DFT results

When PdGa4O8 [C2/m] is calculated with r2SCAN, the unit cell volume (26 atoms) is 290.4 Å³ and the volume per atom is 11.17 Å³.
When CdNi2 [Pnma] is calculated with r2SCAN, the unit cell volume (12 atoms) is 158.8 Å³.
We ran PBEsol on BaZn [Pm-3m] and found that its unit cell volume (Z = 1) is 63.56 Å³.
We ran r2SCAN+rVV10 on Cr2Sn2S5 [C2/m] and found that its unit cell volume is 823.7 Å³ and its number of atoms in the cell is 36.
When ZrNi3B [Pm-3m] is calculated with HSE06, the unit cell volume is 59.35 Å³ and the number of atoms in the cell is 5.
We ran PBEsol on WNi4Cu [F-43m] and found that its unit cell volume (24 atoms) is 272.7 Å³.
We ran r2SCAN on LaPt2Al2B [P4/mmm] and found that its unit cell volume (6 atoms) is 105.7 Å³ and its volume per atom is 17.62 Å³.
We ran r2SCAN+rVV10 on Gd2CuGe6 [C2/m] and found that its unit cell volume is 695.5 Å³, its number of formula units Z is 4 and its volume per atom is 19.32 Å³.
When Lu10CuAu [I4/mmm] is calculated with HSE06, the unit cell volume is 667.7 Å³, the number of formula units Z is 2 and the volume per atom is 27.82 Å³.
When AgTlVF6 [F-43m] is calculated with PBEsol, the unit cell volume (Z = 4) is 608.4 Å³.
When zincblende gallium(III) nitride [F-43m] is calculated with GFN1-xTB (tight binding), the unit cell volume (Z = 4) is 103.3 Å³.
We ran r2SCAN on Ba2YAmO6 [Fm-3m] and found that its unit cell volume is 652.4 Å³ and its number of atoms in the cell is 40.
When Na2CuNbS4 [I-42m] is calculated with PET-OMat-S (machine-learned potential), the unit cell volume (Z = 2) is 391.9 Å³.
When Pt4GeS5 [R-3m] is calculated with HSE06, the unit cell volume (hexagonal axes) is 479.5 Å³ and the number of atoms in the cell is 30.
When Ti2Ag [P2/m] is calculated with PET-OMat-S (machine-learned potential), the unit cell volume (Z = 2) is 103.0 Å³.
When MnGa [Cmcm] is calculated with r2SCAN, the unit cell volume (8 atoms) is 117.2 Å³ and the volume per atom is 14.65 Å³.
We ran PBEsol on LiBGeSe4 [I-4] and found that its unit cell volume is 309.7 Å³, its number of formula units Z is 2 and its volume per atom is 22.12 Å³.
We ran HSE06 on stannite Cu2HgGeS4 [I-42m] and found that its unit cell volume (16 atoms) is 322.9 Å³.
When phoenicochroite (lead chromate oxide) is calculated with r2SCAN, the unit cell volume is 519.7 Å³ and the number of atoms in the cell is 32.
When CdAlBiTe [Cm] is calculated with r2SCAN, the unit cell volume is 268.6 Å³, the number of atoms in the cell is 8 and the volume per atom is 33.57 Å³.
We ran r2SCAN50 on disodium peroxide [P-6m2] and found that its unit cell volume (4 atoms) is 48.36 Å³.
We ran r2SCAN on ZrHf2Mo [P4/mmm] and found that its unit cell volume (Z = 1) is 82.26 Å³.
We ran N12 on 2H-AuAlO2 [P6_3/mmc] and found that its unit cell volume is 87.61 Å³ and its number of formula units Z is 2.
We ran r2SCAN on Ti5NbC2As2 [Amm2] and found that its unit cell volume is 277.6 Å³ and its number of formula units Z is 2.